Computed values

We ran evGW0@r2SCAN on SnZnS₂ (P6₃mc, #186) (at the lattice parameters of SnZnSe₂) and found that its calculated smallest direct gap is 2.193 eV.
We ran DFT (r2SCAN) on Y3TaO7 (Cmcm) and found that its cohesive energy with spin-orbit coupling is 7.32 eV/atom.
When Bi₂Ge₃O₉ (P6₃/m, #176) is calculated with optB88-vdW, the isotropic shear modulus is 32.0 GPa, the isotropic Young's modulus is 79.9 GPa, the isotropic Poisson's ratio is 0.247, the elastic constant C11 is 106 GPa, the elastic constant C12 is 22.8 GPa and the elastic constant C13 is 34.1 GPa.
When Cu₁₂ZnGa₃ (P4/mmm, #123) is calculated with DFT (r2SCAN), the energy of formation is -0.1 eV per atom.
We ran HSE12s on AgCuAl2 (P63mc) (on the lattice of IrCuAl2) and found that its density of states within about 0.2 eV of the Fermi level is 0.206 states/eV per atom.
We ran DFT (r2SCAN) on SrMg2Au4 (I4/mmm) and found that its plasma frequency is 5.11 eV, its rms Fermi velocity is 9.29 ×10⁵ m/s, its resistivity times mean free path is 18.8 ×10⁻¹⁶ Ω m², its lowest plasma frequency is 4.81 eV, its highest plasma frequency is 5.26 eV and its resistivity times mean free path along best axis is 17.7 ×10⁻¹⁶ Ω m².
We ran AM05 on CaZn2O3 (I-4m2) and found that its volume is 13 Å³ per atom.
When Mn₂HfF₈ (C2/m, #12) is calculated with r2SCAN+U, the mean electron mass is 0.63 electron masses.